* ZrPt2Zn (Fm-3m): r2SCAN conventional cell volume 265.0 Å³, number of atoms in the cell 16
* GeSi3O8 (P2/m): PBE conventional cell volume 101.4 Å³, number of formula units Z 1
* RbPd2P2 (I4/mmm): r2SCAN conventional cell volume (Z = 2) 228.0 Å³
* ScRhZn4 (F-43m): PET-OMAD-S (machine-learned potential) conventional cell volume 337.5 Å³, number of atoms in the cell 24
* LuGa3O6 (Cm): PBE conventional cell volume 254.7 Å³, number of formula units Z 2
* PbGaGeH (P3m1): PBEsol conventional cell volume (Z = 1) 73.39 Å³
* W6Ni7 (R-3m): EAM (force field) conventional cell volume (hexagonal axes, 39 atoms) 520.2 Å³
* SrBiO3 (P2_1/c): r2SCAN conventional cell volume 311.2 Å³, number of formula units Z 4
* NbV (Pm-3m): SCAN conventional cell volume 31.01 Å³, number of formula units Z 1
* Pb8SSe7 (Amm2): GFN1-xTB (tight binding) conventional cell volume 831.0 Å³, number of formula units Z 2, volume per atom 25.97 Å³
* AcHg2In (Fm-3m): r2SCAN conventional cell volume (16 atoms) 444.3 Å³
* Si2Te (Cmcm): r2SCAN conventional cell volume (Z = 4) 320.6 Å³
* In2GaAs3 (I-4m2): PBE conventional cell volume 331.5 Å³, number of formula units Z 2
* CaIn3 (Pm-3m): PBEsol conventional cell volume (4 atoms) 99.68 Å³
* barium cuprate (Cmcm): PBE conventional cell volume 279.6 Å³, number of formula units Z 4
* LaCaNiCu (Amm2): LDA conventional cell volume 170.2 Å³, number of formula units Z 2
* AlPAs2 (P-3m1): LDA conventional cell volume (8 atoms) 167.1 Å³
* Mg2ZrSnO6 (R3): TPSS conventional cell volume (hexagonal axes, 30 atoms) 345.2 Å³, volume per atom 11.51 Å³
* Mg3Zn4S5Se2 (R3m): SCAN+rVV10 (remark: doubtful: the cell isn't fully relaxed) conventional cell volume (hexagonal axes) 899.7 Å³, number of atoms in the cell 42
* Sr2Hg4AlInSi2 (C2): vdW-DF-C09 conventional cell volume (20 atoms) 462.7 Å³, volume per atom 23.13 Å³
* InGa5As6 (Pmm2): PBEsol conventional cell volume (Z = 1) 282.1 Å³
* Sr2Zn3CdO6 (C2): r2SCAN conventional cell volume 311.9 Å³, number of formula units Z 2
* TiV2BeGe (I4/mmm): r2SCAN conventional cell volume (20 atoms) 265.2 Å³
* ScTe2 (Immm): r2SCAN conventional cell volume 330.6 Å³, number of atoms in the cell 12, volume per atom 27.55 Å³
* aluminum tantalate (I4_1/a): MACE-MPA-0 (machine-learned potential) conventional cell volume 238.7 Å³, number of atoms in the cell 24, volume per atom 9.945 Å³
* HfTi3O8 (I-42m): SevenNet-0 (machine-learned potential) conventional cell volume 249.8 Å³, number of formula units Z 2
* ZrVSn (I4/mmm): PET-OMat-S (machine-learned potential) conventional cell volume (12 atoms) 237.6 Å³
* W5Mo (P4/mmm): PBEsol conventional cell volume (6 atoms) 93.96 Å³
* RuNb2O7 (P2_12_12): r2SCAN+rVV10 conventional cell volume 912.8 Å³, number of atoms in the cell 80, volume per atom 11.41 Å³
* VW2Mo2 (R-3m): r2SCAN conventional cell volume (hexagonal axes) 229.2 Å³, number of formula units Z 3
* BaCuAlH6 (F-43m): LDA conventional cell volume 402.6 Å³, number of atoms in the cell 36
* K2TeS3 (P-3): r2SCAN+rVV10 conventional cell volume 365.8 Å³, number of atoms in the cell 12